| crystal | space group | method | result |
|---|---|---|---|
| calcite-type GaBO3 | R-3c | HSE06 hybrid DFT | unit cell volume (hexagonal axes, 30 atoms) 257.4 Å³; volume per atom 8.580 Å³ |
| Mg5S3Se2 | I-4m2, no. 119 | DFT (PBEsol) | volume of the conventional unit cell 478.8 Å³; number of atoms in the cell 20 |